Simulation summary

Formula; Symmetry; Functional; Result
CdMgS2; Cmmm; r2SCAN+rVV10; magnetic moment per formula unit 0.00 μB
MoO2Zn; C2/m; DFT-HSE06; magnetic moment 0.00 μB/formula unit